DFT results

ThGa$_{2}$ in P6/mmm, n-type conduction; r2SCAN+SOC (remark: The undoped crystal's own electrons and holes change the coefficient by 10 μV/K or more up to 10²¹ per cm³ at 300 K, up to 10²¹ at 600 K and up to 10²¹ at 900 K, and the second set's often at heavier doping and lower temperature too. Those values hang on the overlap, and on giving electrons and holes the same relaxation time. r2SCAN can close a real gap); highest power factor normalised by the relaxation time at 300 K: 20 ×10¹⁰ W/(m K² s); highest power factor normalised by the relaxation time at 600 K: 56 ×10¹⁰ W/(m K² s); highest power factor normalised by the relaxation time at 900 K: 86 ×10¹⁰ W/(m K² s)
Ti$_{2}$Co$_{7}$ in Fmmm; r²SCAN; 3d orbital population per Ti atom (occupied states): 2.9; Ti 3d-band center vs. E$_{F}$ (occupied states): -2.31 eV; 3d orbital population per Co atom (occupied states): 7.8; Co 3d-band center vs. E$_{F}$ (occupied states): -2.83 eV
La$_{4}$Zn$_{2}$O in I4/mmm; HSE06 (remark: without LO-TO splitting); highest Γ-point phonon frequency: 310 1/cm
TlCu$_{3}$S$_{2}$ in C2/m; r²SCAN; 6s orbital population per Tl atom (occupied states): 1.9; barycentre of the filled part of the Tl 6s band referenced to the valence band edge E$_{v}$: -5.57 eV; 6p orbital population per Tl atom (occupied states): 1.0; 3d orbital population per Cu atom (occupied states): 9.7; barycentre of the filled part of the Cu 3d band referenced to the valence band edge E$_{v}$: -2.69 eV; 3p orbital population per S atom (occupied states): 4.9
FeCo$_{2}$Al$_{3}$ in P4/mmm, (101)-oriented surface, 5.4 Å thick layer; PET-OMat-S (machine-learned potential); surface energy γ: 2.40 J m⁻²
Sn$_{3}$AsP$_{2}$ in I4/mmm; r²SCAN; N(E$_{F}$): 0.31 per eV per atom
Ccce AuSn4(010) on Pm-3m Pd3Sn(100); r2SCAN+rVV10; W$_{sep}$: 2.95 J m⁻²; smallest cross-interface atomic separation: 2.66 angstrom; contact potential V$_{c}$: -0.87 eV
TiPdGe in Pnma, n-type conduction; r2SCAN+SOC (remark: The undoped crystal's own electrons and holes change the coefficient by 10 μV/K or more up to 10²⁰ per cm³ at 300 K, up to 10²¹ at 600 K and up to 10²¹ at 900 K, and the second set's often at heavier doping and lower temperature too. Those values, of which some even have their sign reversed, hang on the overlap, and on giving electrons and holes the same relaxation time. HSE06 gives these bands no gap); S (600 K, doping 1e+18 cm⁻³): 18 μV K⁻¹; S (600 K, doping 1e+19 cm⁻³): 16 μV K⁻¹; S (600 K, doping 1e+20 cm⁻³): 3 μV K⁻¹; S (600 K, doping 1e+21 cm⁻³): -66 μV K⁻¹
Ti$_{2}$TeSe$_{6}$ in C2/m, 2D slab, 2-layer; r2SCAN+D3(BJ); energy of cleavage: 0.38 J m⁻²
AgAuSe$_{4}$ in P2$_{1}$/m; r2SCAN+rVV10; elastic stiffness constant C$_{11}$: 41.9 GPa; elastic stiffness constant C$_{12}$: 35.0 GPa; elastic stiffness constant C$_{13}$: 18.8 GPa; elastic stiffness constant C$_{22}$: 74.4 GPa; elastic stiffness constant C$_{23}$: 21.8 GPa; elastic stiffness constant C$_{33}$: 115 GPa
SrMn$_{2}$F$_{6}$ in C2/m; r2SCAN+U shifted to the HSE06 gap; refractive index in the long-wavelength limit: 1.44; high-frequency relative permittivity: 2.08; 589 nm refractive index: 1.45; birefringence Δn at long wavelengths: 0.008; birefringence at 589 nm: 0.009; Abbe number (ν$_{d}$): 77
Nb$_{7}$Mo$_{2}$ in Immm; r²SCAN; total magnetic moment per atom: 0.00 μB per atom